- As3CrS2Se6 (No. 12): r2SCAN+rVV10 unit cell volume (Z = 2) 528.3 Å³
- Na2CdSiSe4 (I-42m): HSE06+D3 unit-cell volume (Z = 2) 425.8 Å³
- Cu11Ga4Zn (No. 25): DFT (r2SCAN) unit-cell volume (16 atoms) 196.8 Å³
- Se6Sn2Te (No. 162): rVV10 unit cell volume 249.0 Å³, number of atoms in the cell 9
- O40S8Sn7Ti (No. 2): r2SCANh unit-cell volume 728.6 Å³, number of formula units Z 1, volume per atom 13.01 Å³
- Ni3Ti2 (No. 12): SevenNet-l3i5 (machine-learned potential) unit cell volume (10 atoms) 128.3 Å³, volume per atom 12.83 Å³
- Al4F15Rh (No. 148): DFT (r2SCAN) volume of the conventional unit cell (hexagonal axes, Z = 6) 1302 Å³
- Co3GeSi4 (R3): GFN1-xTB (tight binding) unit cell volume (hexagonal axes, Z = 3) 313.7 Å³, volume per atom 13.07 Å³
- As2Ge2O (No. 36): DFT (PBEsol) volume of the conventional unit cell 419.4 Å³, number of formula units Z 4, volume per atom 20.97 Å³
- CaZrSi (P4/nmm): DFT (r2SCAN) unit-cell volume (Z = 2) 147.1 Å³, volume per atom 24.51 Å³
- Ca3Cu6Zn2 (No. 229): DFT (r2SCAN) cell volume V 765.6 Å³, number of formula units Z 4, volume per atom 17.40 Å³
- B19 TiNi (Pmma): DFT (r2SCAN) conventional cell volume (Z = 2) 53.51 Å³
- CoGe2Zr2 (No. 12): MACE-MPA-0 (machine-learned potential) unit-cell volume (Z = 4) 340.6 Å³
- CrHf2V3 (No. 166): DFT (PBE) unit cell volume (hexagonal axes, Z = 3) 287.3 Å³, volume per atom 15.96 Å³
- AlGa4InN6 (No. 143): PET-MAD-S 1.6 (machine-learned potential) unit cell volume (Z = 1) 141.7 Å³
- GeO2 (No. 194): PET-OMat-S (machine-learned potential) unit cell volume (12 atoms) 254.8 Å³
- HRb3Te (No. 221): r2SCAN+rVV10 cell volume V 170.3 Å³, number of formula units Z 1
- TiCoSn (F-43m): DFT (PBE) cell volume V (12 atoms) 211.0 Å³
- CaF8Sr3 (No. 221): DFT (PBEsol) unit cell volume (12 atoms) 182.9 Å³, volume per atom 15.24 Å³
- Ga2Mg2S2Se3 (No. 164): r2SCAN+D3(BJ) unit cell volume 197.1 Å³, number of atoms in the cell 9
- CeSiTc (No. 62): DFT (r2SCAN) volume of the conventional unit cell 220.0 Å³, number of atoms in the cell 12
- LiNZn (No. 160): DFT (r2SCAN) cell volume (hexagonal axes) 212.2 Å³, number of formula units Z 6, volume per atom 11.79 Å³
- Al2Ba2O5 (No. 123): MACE-MPA-0 (machine-learned potential) unit-cell volume (9 atoms) 123.8 Å³
- As4BeMgSi2 (No. 82): hybrid DFT (HSE06) volume of the conventional unit cell (16 atoms) 338.1 Å³, volume per atom 21.13 Å³
- Al2CLa2Ru2 (No. 12): DFT (r2SCAN) cell volume V 283.8 Å³, number of atoms in the cell 14
- CoP3Si3 (No. 4): r2SCAN+rVV10 unit-cell volume (28 atoms) 426.7 Å³
- PdPt3 (No. 221): SevenNet-l3i5 (machine-learned potential) volume of the unit cell (4 atoms) 62.52 Å³
- HoNaO2 (No. 166): rVV10+U cell volume (hexagonal axes) 168.0 Å³, number of atoms in the cell 12
- BaCa2Ge2Zn2 (No. 166): DFT (r2SCAN) unit-cell volume (hexagonal axes) 525.4 Å³, number of atoms in the cell 21
- Cu4EuP3 (No. 123): LDA+U unit cell volume (8 atoms) 114.2 Å³, volume per atom 14.28 Å³
- As2MnRu (No. 11): DFT (r2SCAN) volume of the conventional unit cell 128.9 Å³, number of formula units Z 2
- HfO4Ta (No. 129): DFT (PBEsol) cell volume V (12 atoms) 124.2 Å³, volume per atom 10.35 Å³